Mg$_2$ZnO$_3$ (P$\bar{3}$m1)
functional: HSE06+BSE
real part of the complex refractive index at 589 nm with excitonic effects: 1.900

MgTe (magnesium telluride) (R3m), +1% (0001) biaxial strain
functional: HSE06+BSE
real part of the complex refractive index at 589 nm with excitonic effects: 2.739

Ba$_2$MgF$_6$ (I4/mmm), +0.75% (001) biaxial strain
functional: HSE06+BSE
real part of the complex refractive index at 589 nm with excitonic effects: 1.621

Ga2AlN3 (I-4m2), -0.75% biaxial strain in the (110) plane
functional: HSE06+BSE
real part of the complex refractive index at 589 nm with excitonic effects: 2.356

TlF (Pbcm)
functional: HSE06+BSE
real part of the complex refractive index at 589 nm with excitonic effects: 2.516
experiment: refractive index = 2.055 (at 589 nm)

Mg$_3$BeC$_8$ (Immm)
functional: HSE06+BSE
real part of the complex refractive index at 589 nm with excitonic effects: 2.209

Ag4SeF2 (I4/mmm), on the lattice of Ag4SF2
functional: HSE06+BSE
real part of the complex refractive index at 589 nm with excitonic effects: 2.556

AlSiCN (P3m1), -1.5% (11$\bar{2}$0) biaxial strain
functional: HSE06+BSE
real part of the complex refractive index at 589 nm with excitonic effects: 2.515

tetragonal zirconia, +1% uniaxial strain parallel to [100]
functional: HSE06+BSE
real part of the complex refractive index at 589 nm with excitonic effects: 2.339
experiment: ZrO2 (tetragonal, P42/nmc): refractive index = 2.05 (film, visible region, approximate)

Li$_2$H$_6$PtO$_6$ (P$\bar{3}$)
functional: G0W0+BSE
real part of the complex refractive index at 589 nm with excitonic effects: 1.813